DFT (r2SCAN) run on CuLa2PN (#11) finished: ΔE_hull = 97 meV atom⁻¹, energy of cohesion = 5.23 eV/atom, density of states at the Fermi level = 0.43 per eV per atom, band value of the electronic specific heat coefficient = 5.05 mJ/(mol K²), calculated density = 6.40 g cm⁻³
r2SCAN, quasi-harmonic to first order, at constant pressure, with the electrons' part, if any run on TaLiTeO6 (#146) finished: r2SCAN-calculated heat capacity Cp at room temperature = 166.5 J/(mol K)
DFT (r2SCAN) run on Ni6ScGe4 (#187) finished: ΔE_hull = 0.0 meV atom⁻¹, energy of cohesion = 4.76 eV/atom, density of states at the Fermi level = 0.53 per eV per atom, band value of the electronic specific heat coefficient = 13.9 mJ/(mol K²), calculated density = 7.96 g cm⁻³
r2SCAN+U run on VCrLi2O4 (#12) finished: constant-volume heat capacity at 50 K = 7.2 J/(mol K), constant-volume heat capacity at 100 K = 40.0 J/(mol K), constant-volume heat capacity at 200 K = 110.4 J/(mol K), constant-volume heat capacity at 298 K = 148.8 J/(mol K), constant-volume heat capacity at 600 K = 184.8 J/(mol K), constant-volume heat capacity at 1000 K = 193.6 J/(mol K)
r2SCAN+rVV10 run on VSe5 (#63) finished: constant-volume heat capacity at 50 K = 49.2 J/(mol K), constant-volume heat capacity at 100 K = 97.8 J/(mol K), constant-volume heat capacity at 200 K = 131.4 J/(mol K), constant-volume heat capacity at 298 K = 141.0 J/(mol K), constant-volume heat capacity at 600 K = 147.6 J/(mol K), constant-volume heat capacity at 1000 K = 148.8 J/(mol K)
PBEsol+DMFT run on Mo3WS4Se2Te2 (#156), P3m1 ordered phase, 4% dissimilar pairs finished: electronic specific heat coefficient = 1.32 mJ/(mol K²)
DFT (r2SCAN) run on SrPd3Sn2 (P6/mmm) finished: ΔE_hull = 41 meV atom⁻¹, energy of cohesion = 4.10 eV/atom, density of states at the Fermi level = 0.49 per eV per atom, band value of the electronic specific heat coefficient = 6.96 mJ/(mol K²), calculated density = 8.27 g cm⁻³, formation energy per atom including spin-orbit coupling = -0.662 eV/atom
PBEsol+DMFT run on TiRhAg2Al8 (P422) finished: electronic specific heat coefficient = 14.84 mJ/(mol K²)